crystal & method & min. incident e⁻ energy for displacement [keV] \\
\hline
Tl PKA in GaAs (ε = −1.72%) & PBEsol Born-Oppenheimer dynamics with relativistic knock-on kinematics & 528 \\